Simulation summary

* Ho₃Fe₅O₁₂ garnet: r²SCAN+U (remark: 4f moments left out) magnetic moment per formula unit 5.0 μB
* Ga₅IrSi₃O₁₅ [P-1]: HSE magnetic moment per formula unit 0.00 μB
* OsSbP [Pmn21]: r²SCAN+rVV10 magnetic moment per formula unit 0.00 μB
* Mg3Hg [P63/mmc]: r²SCAN magnetic moment per formula unit 0.00 μB
* Cs₂AgCrF₆ [P-3m1]: PBE+U (remark: another spin order may be lower) magnetic moment per formula unit 3.0 μB
* MgCo₂Ga [Fm-3m]: r²SCAN magnetic moment per formula unit 0.00 μB
* RbScOF₂ [P4/mmm]: r²SCAN magnetic moment per formula unit 0.00 μB
* CaMnB₂O₅ [P2₁/c]: r²SCAN+U magnetic moment per formula unit 0.00 μB